First-principles data

r2SCAN + spin-orbit coupling predicts that Ba2PtTiO6 (space group Fm-3m) has a spin-splitting energy ΔE (VB) of 0.00 meV, a VB spin-splitting coefficient α of 0.00 eV Å, a conduction band spin-splitting energy of 0.00 meV and a conduction-band spin-splitting coefficient α of 0.00 eV Å.
r2SCAN + spin-orbit coupling gives AuAl5S8 (space group F-43m) a spin-splitting energy ΔE (VB) of 54 meV and a conduction band spin-splitting energy of 0.00 meV.
r2SCAN + spin-orbit coupling predicts that Na4LiBr5 (space group C2/m) has a spin-splitting energy ΔE (VB) of 0.00 meV, a VB spin-splitting coefficient α of 0.00 eV Å, a conduction band spin-splitting energy of 0.00 meV and a conduction-band spin-splitting coefficient α of 0.00 eV Å.
r2SCAN + spin-orbit coupling predicts that RbNaTiF6 (space group P312) has a spin-splitting energy ΔE (VB) of 4 meV and a conduction band spin-splitting energy of 0.00 meV.
r2SCAN + spin-orbit coupling predicts that K6U5V2O23 (space group P21/c) has a spin-splitting energy ΔE (VB) of 0.00 meV, a VB spin-splitting coefficient α of 0.00 eV Å, a conduction band spin-splitting energy of 0.00 meV and a conduction-band spin-splitting coefficient α of 0.00 eV Å.
r2SCAN + spin-orbit coupling predicts that Li2In2SiS6 (space group Cc) has a spin-splitting energy ΔE (VB) of 0.00 meV and a conduction band spin-splitting energy of 0.00 meV.
r2SCAN + spin-orbit coupling gives alpha-BaZn2As2 (space group Pnma) a spin-splitting energy ΔE (VB) of 0.00 meV, a VB spin-splitting coefficient α of 0.00 eV Å, a conduction band spin-splitting energy of 0.00 meV and a conduction-band spin-splitting coefficient α of 0.00 eV Å.
r2SCAN + spin-orbit coupling predicts that TiSn2O6 (space group P42/mnm) has a spin-splitting energy ΔE (VB) of 0.00 meV, a VB spin-splitting coefficient α of 0.00 eV Å, a conduction band spin-splitting energy of 0.00 meV and a conduction-band spin-splitting coefficient α of 0.00 eV Å.